| Compound | Symmetry | System | Theory | Na EFG Vzz [10²¹ V/m²] | Na quadrupolar asymmetry parameter ηQ | ²³Na CQ [MHz] | Nuclear quadrupole resonance (NQR) frequency of sodium-23 [MHz] |
|---|---|---|---|---|---|---|---|
| sodium tin fluoride NaSnF | No. 123 | element: Na | r²SCAN+rVV10 | 3.25 | 0.00 | 8.17 | 4.09 |